r2SCAN run on Al3CuMg2 (P63/mmc) finished: ⟨V_Bader⟩(Mg) = 6.5 Å3, ⟨V_Bader⟩(Cu) = 26.4 Å3, ⟨V_Bader⟩(Al) = 20.5 Å3
r2SCAN+rVV10 shifted to the HSE06 gap run on C2H7CuNO6P2 (P21/c) finished: long-wavelength refractive index = 1.62, ε∞ = 2.61, real refractive index (589 nm) = 1.63, static electronic birefringence = 0.048, double refraction for 589 nm light = 0.052, Abbe number = 65
r2SCAN+SOC run on Zn2YbAs2 (P-3m1) (remark: The undoped crystal's own electrons and holes change the coefficient by 10 μV/K or more up to 10²¹ per cm³ at 300 K, up to 10²¹ at 600 K and up to 10²¹ at 900 K, and the second set's often at heavier doping and lower temperature too. Those values, of which some even have their sign reversed, hang on the overlap, and on giving electrons and holes the same relaxation time. r2SCAN can close a real gap. HSE06 gives these bands a gap of 0.55 eV; The holes are so heavy that they may hop rather than move in bands, which the calculation assumes) finished: undoped electrical conductivity over relaxation time along the a axis at 300 K = 63 ×10¹⁸ per Ω m s, undoped electrical conductivity over relaxation time along the a axis at 600 K = 110 ×10¹⁸ per Ω m s, undoped electrical conductivity over relaxation time along the a axis at 900 K = 160 ×10¹⁸ per Ω m s, intrinsic c-axis conductivity per unit relaxation time (σc/τ) at T = 300 K = 12 ×10¹⁸ per Ω m s, intrinsic c-axis conductivity per unit relaxation time (σc/τ) at T = 600 K = 18 ×10¹⁸ per Ω m s, intrinsic c-axis conductivity per unit relaxation time (σc/τ) at T = 900 K = 21 ×10¹⁸ per Ω m s
HSE06 run on NbFeO4 (C2/m) finished: largest magnitude of the magnetisation integrated over one Fe-centred atomic sphere = 3.98 μ_B
r2SCAN+SOC run on Bi3AsTe3 (P21/m), p-type carriers (remark: The undoped crystal's own electrons and holes change the coefficient by 10 μV/K or more up to 10²⁰ per cm³ at 300 K, up to 10²¹ at 600 K and up to 10²¹ at 900 K, and the second set's often at heavier doping and lower temperature too. Those values, of which some even have their sign reversed, hang on the overlap, and on giving electrons and holes the same relaxation time. r2SCAN can close a real gap. HSE06 gives these bands no gap) finished: thermoelectric power (TEP) at 600 K with doping of 1e+18 per cubic centimetre = -96 μV/K, thermoelectric power (TEP) at 600 K with doping of 1e+19 per cubic centimetre = -94 μV/K, thermoelectric power (TEP) at 600 K with doping of 1e+20 per cubic centimetre = -69 μV/K, thermoelectric power (TEP) at 600 K with doping of 1e+21 per cubic centimetre = 81 μV/K
r2SCAN and r2SCAN+rVV10 run on CaGeTe2 (Pm) finished: highest longitudinal-optic (LO) polar mode frequency = 208 cm⁻¹
r2SCAN+U+rVV10 run on K2MoI4Cl2 (C2/m) finished: E_hull = 96 meV per atom, density = 4.04 g/cm3, SOC-corrected formation energy = -1.135 eV/atom
r2SCAN run on delafossite AgInO2 (R-3m), Ag and In on each other's sites, charge: 0 finished: antisite pair formation energy (nearby sites) = 3.83 eV
r2SCAN+U shifted to the HSE06 gap run on CaV2O10P2 (Fdd2) finished: a-axis refractive index at 589 nm = 2.04, nb(589 nm) = 1.85, nc(589 nm) = 1.93
r2SCAN run on Ir4ZnB3 (Pmmm), (011) surface, ending in Zn over Ir, B, Ir and B finished: vacuum work function = 4.78 eV
r2SCAN run on Zn2Au2AgBa (P-3m1) finished: bulk resistivity times mean free path along the axis where the product is largest = 52.6 ×10⁻¹⁶ Ω m²
r2SCAN+D3(BJ)+SOC run on V5Sb4 (I4/m) finished: near-Fermi-level density of states (DOS, window half-width ≈ 0.2 eV) = 0.665 states/eV per atom
r2SCAN run on Na2CaSbH (P4/mmm) finished: E_hull = 20 meV per atom, cohesive energy per atom = 2.53 eV/atom, density = 3.21 g/cm3, SOC-corrected formation energy = -0.708 eV/atom
r2SCAN run on Ag2LaSr (Amm2) finished: Sr 4d PDOS at EF (states/eV/Sr atom) = 0.61, La 5d PDOS at EF (states/eV/La atom) = 1.42, La 4f PDOS at EF (states/eV/La atom) = 0.13, Ag 4d PDOS at EF (states/eV/Ag atom) = 0.037
r2SCAN+rVV10 with HSE06 band edges run on orthorhombic Sb2Se3 (Pnma), Sn on the Sb site, 4c (0.36, 0.25, 0.96) (remark: further charges may be stable) finished: no-phonon line energy for electron trapping by the defect in charge state 0 = 1.02 eV, Franck–Condon relaxation energy on electron trapping by the 0 charge state = 0.34 eV, mean phonon energy Eph for capture of an electron by the 0 charge state = 15 meV, HR factor S, lower limit (e⁻ capture, charge state 0) = 22.2, classical CC-diagram barrier to nonradiative electron trapping by a defect of charge 0 = 0.34 eV, peak photon energy emitted if electron capture by the 0 charge state is radiative = 0.68 eV
r2SCAN+rVV10 run on C13H14Br2 (P-1) finished: energy separation between the two highest valence bands = 0.01 eV
HSE06+SOC run on Ga2Ta3 (P4/mbm) finished: σ/τ at zero doping and T = 300 K = 310 ×10¹⁸ per Ω m s, σ/τ at zero doping and T = 600 K = 300 ×10¹⁸ per Ω m s, σ/τ at zero doping and T = 900 K = 300 ×10¹⁸ per Ω m s
r2SCAN run on ZrY2CaO6 (R3) finished: ε∞ = 3.87, ionic contribution to the dielectric constant = 11.1, refractive index n = 1.97, birefringence δ = 0.055, reflectance R (hν < Eg) = 0.106, electronic contribution to the polarizability = 16.4 Å³ per formula unit
r2SCAN run on CuZnP2O7 (P-1), at 600 K finished: median velocity of phonons carrying heat along the worst-conducting direction = 1.5 km s⁻¹, median phonon scattering time for heat-carrying modes in the direction of poorest heat conduction = 4.5 ps
r2SCAN shifted to the HSE06 gap run on YSrSe2F (P4/nmm) finished: long-wavelength refractive index = 2.32, ε∞ = 5.37, real refractive index (589 nm) = 2.43, static electronic birefringence = 0.099, double refraction for 589 nm light = 0.169, absorption threshold for vertical transitions at α = 1 μm⁻¹ = 0.88 eV
r2SCAN+rVV10 run on C9H14BrCl3 (P-1) finished: DOS effective mass md* of the conduction band = 4.0 m0, effective density of states at the conduction band edge at 300 K = 2e+20 cm⁻³, spacing of the two lowest CBs = 0.04 eV, mh = 22 m0, m*_DOS,h = 13 m0, effective DOS Nv (T = 300 K) = 1.2e+21 cm⁻³
r2SCAN run on InZn5Ag7 (Imm2) finished: Ag 4d PDOS per atom integrated over occupied states = 9.9, mean energy of the filled silver 4d states measured from the Fermi level = -5.10 eV, Zn 3d PDOS per atom integrated over occupied states = 10, mean energy of the filled zinc 3d states measured from the Fermi level = -7.83 eV, In 5s PDOS per atom integrated over occupied states = 1.6, mean energy of the filled indium 5s states measured from the Fermi level = -5.06 eV
r2SCAN+U run on Ba2CoMoO6 (Fm-3m), at 600 K finished: cubic force at classical thermal amplitudes (% of harmonic) = 23, four-phonon share of heat-carrying phonon scattering in per cent = 15, Wigner coherence term as a percentage of total κL = 15
r2SCAN+rVV10 with HSE06 band edges run on NbCu2KSe4 (Ama2), Ho on the Cu site, 4b site (0.25, 0.39, 0.25) (remark: further charges may be stable) finished: no-phonon line energy for electron trapping by the defect in charge state +2 = 1.25 eV, Franck–Condon relaxation energy on electron trapping by the +2 charge state = 0.28 eV, mean phonon energy Eph for capture of an electron by the +2 charge state = 20 meV, HR factor S, lower limit (e⁻ capture, charge state +2) = 14.2, peak photon energy emitted if electron capture by the +2 charge state is radiative = 0.98 eV